First-principles data

Compound	Space group	Case	Method	Isomer shift against CaSnO3 or SnO2 (Sn) [mm/s]	Quadrupole splitting (Sn) [mm/s]	Field gradient Vzz (Sn) [×10²¹ V/m²]	Field gradient's asymmetry (Sn)
tetragonal Ag6 Mg1 Sn1	P4/mmm	Mössbauer hyperfine parameters of 119Sn	r2SCAN	1.96	0.10	-1.19	0.00
rhombohedral N1 Sn1 Y2	R-3m	Mössbauer hyperfine parameters of 119Sn	r2SCAN	2.19	3.01	-36.3	0.00
Au4SnBi2Sb	I4/mmm	119Sn Mössbauer spectrum	r2SCAN+rVV10	2.51	0.32	-3.91	0.00
tetragonal Ca1 Cl6 Ge1 Sn1	P4<sub>2</sub>nm	Mössbauer hyperfine parameters of 119Sn	r2SCAN+rVV10	4.38	0.20	-2.36	0.33
orthorhombic La1 Mg1 Sn1	Pnma	Mössbauer hyperfine parameters of 119Sn	r2SCAN	1.81	-0.97	11.7	0.13
tetragonal La3 Pd12 Sn1	P4/mmm	Mössbauer hyperfine parameters of 119Sn	r2SCAN	1.75	0.37	-4.48	0.00
hexagonal Li1 Sn3 Tb5	P6<sub>3</sub>/mcm	Mössbauer hyperfine parameters of 119Sn	r2SCAN	1.77	0.31	-3.76	0.11
hexagonal Nb1 Sn2 Ta1 Te4	P-6m2	Mössbauer hyperfine parameters of 119Sn	r2SCAN+rVV10	3.15	-0.82	9.89	0.00
SnGeSe2	Pmn21	119Sn Mössbauer spectrum	r2SCAN+rVV10	3.28	1.01	-12.0	0.35
orthorhombic Cu1 Pt2 Sn1	Pmmn	Mössbauer hyperfine parameters of 119Sn	r2SCAN	1.17	-0.25	2.82	0.75
SnOF2	Pca21	119Sn Mössbauer spectrum	r2SCAN+rVV10	0.00	1.29	-15.1	0.46
IrPdSn4	P4/mmm	119Sn Mössbauer spectrum	r2SCAN	1.89	-0.54	5.74	0.96
orthorhombic Sn1 Zr1	Pnma	Mössbauer hyperfine parameters of 119Sn	r2SCAN	1.75	-0.79	8.56	0.85
monoclinic Si1 Sn1 Sr1	C2/m	Mössbauer hyperfine parameters of 119Sn	r2SCAN	2.01	1.02	-12.0	0.41